First-principles data

When Sb vacancy in Al2SbAs (I-42d) (in the growth that favours it most) is calculated with r2SCAN+rVV10 with HSE06 band edges (remark: further charges may be stable), the charge-state +3 formation energy (E_F at the VB maximum) is 2.33 eV, the charge-state +2 formation energy (E_F at the VB maximum) is 2.44 eV, the charge-state +1 formation energy (E_F at the VB maximum) is 2.49 eV, the charge-state 0 formation energy (E_F at the VB maximum) is 3.47 eV, the charge-state -1 formation energy (E_F at the VB maximum) is 4.38 eV and the charge-state -2 formation energy (E_F at the VB maximum) is 6.10 eV.

When SrCaGa3 (Cmcm) is calculated with r2SCAN, the DOS at E_F is 0.47 per eV per atom.

When V3Cr3Ga2 (R32) is calculated with r2SCAN, the d ln M/d ln V is 1.62 and the inverse volume compressibility is 111 GPa.

We ran r2SCAN+rVV10 on PtSeTe₂Y₄ (P2/m) and found that its lightness in the CIE L*a*b* color space is 58, its colour parameter a* is 0.00, its CIELAB b* is -2 and its C* value in CIELAB color space is 2.

We ran HSE06 on the F_O-V_Si complex in sinoite (N₂OSi₂) and found that its (-/2-) level relative to the valence band maximum is 2.79 eV and its (-/2-) level's depth below the conduction band minimum is 3.81 eV.

We ran WC on NaNbO3 (Pm-3m) (remark: doubtful) and found that its electron effective mass is 0.39 m_e.

We ran r2SCAN+rVV10 on C₁₂H₉Br₂IN₂Zn (P1̄) and found that its electron effective mass is 5.50 m_e.

We ran r2SCAN on NiPt₆V (P4/mmm) and found that its asymmetry parameter of the electric field gradient at V is 0.00, its main component V_zz of the EFG tensor at Ni is -9.61 ×10²¹ V/m² and its asymmetry parameter of the electric field gradient at Ni is 0.00.